Simulation summary

- CoPt2Al2 [Imm2]: EAM (force field) volume of the conventional unit cell 144.6 Å³, number of formula units Z 2, volume per atom 14.46 Å³
- Ge2PbC3 [P3m1]: rev-vdW-DF2 cell volume 86.48 Å³, number of formula units Z 1
- Nb7Cr [Cmmm]: MS1 unit cell volume 272.3 Å³, number of atoms in the cell 16
- Na2PbNiO4 [Pbcm]: r2SCAN+U conventional cell volume (Z = 4) 384.0 Å³